Formula & Space group & Theory & Result \\
\hline
hexagonal La$_{4}$P$_{3}$Te & P6$_{3}$/mmc & r2SCAN+rVV10 & distance to the convex hull 7 meV atom⁻¹; crystal binding energy relative to isolated atoms 5.63 eV/atom; DOS at E$_{F}$ 0.24 per eV per atom; unenhanced Sommerfeld coefficient γ 4.56 mJ/(mol K²); crystallographic density D$_{x}$ 5.52 g/cc; heat of formation with spin-orbit effects included -1.873 eV/atom \\
trigonal TaPtBaO$_{6}$ & P312 & r²SCAN & distance to the convex hull 113 meV atom⁻¹; crystal binding energy relative to isolated atoms 5.77 eV/atom; DOS at E$_{F}$ 0.15 per eV per atom; unenhanced Sommerfeld coefficient γ 3.15 mJ/(mol K²); crystallographic density D$_{x}$ 7.19 g/cc; heat of formation with spin-orbit effects included -2.149 eV/atom \\
HfNbPt4 & C2/m & r²SCAN & distance to the convex hull 58 meV atom⁻¹; crystal binding energy relative to isolated atoms 6.86 eV/atom; DOS at E$_{F}$ 0.29 per eV per atom; unenhanced Sommerfeld coefficient γ 4.02 mJ/(mol K²); crystallographic density D$_{x}$ 17.44 g/cc; heat of formation with spin-orbit effects included -0.916 eV/atom \\
hexagonal In$_{3}$Cu$_{2}$Sr & P6/mmm & r²SCAN & distance to the convex hull 95 meV atom⁻¹; crystal binding energy relative to isolated atoms 3.05 eV/atom; DOS at E$_{F}$ 0.30 per eV per atom; unenhanced Sommerfeld coefficient γ 4.20 mJ/(mol K²); crystallographic density D$_{x}$ 7.04 g/cc \\
tetragonal Al$_{4}$Ru$_{5}$Sc & P4/mmm & r²SCAN & distance to the convex hull 30 meV atom⁻¹; crystal binding energy relative to isolated atoms 5.64 eV/atom; DOS at E$_{F}$ 0.88 per eV per atom; unenhanced Sommerfeld coefficient γ 20.7 mJ/(mol K²); crystallographic density D$_{x}$ 7.88 g/cc \\
Ca2ZnSb & Amm2 & r2SCAN+rVV10 & distance to the convex hull 114 meV atom⁻¹; crystal binding energy relative to isolated atoms 3.01 eV/atom; DOS at E$_{F}$ 0.24 per eV per atom; unenhanced Sommerfeld coefficient γ 2.32 mJ/(mol K²); crystallographic density D$_{x}$ 4.04 g/cc; heat of formation with spin-orbit effects included -0.778 eV/atom \\
orthorhombic Al$_{5}$Cu$_{5}$La$_{2}$ & Pmmm & r²SCAN & distance to the convex hull 0.0 meV atom⁻¹; crystal binding energy relative to isolated atoms 4.23 eV/atom; DOS at E$_{F}$ 0.32 per eV per atom; unenhanced Sommerfeld coefficient γ 9.1 mJ/(mol K²); crystallographic density D$_{x}$ 5.86 g/cc \\
B2 CuSc & Pm$\bar{3}$m & r²SCAN & distance to the convex hull 0.0 meV atom⁻¹; crystal binding energy relative to isolated atoms 4.23 eV/atom; DOS at E$_{F}$ 0.62 per eV per atom; unenhanced Sommerfeld coefficient γ 2.92 mJ/(mol K²); crystallographic density D$_{x}$ 5.32 g/cc \\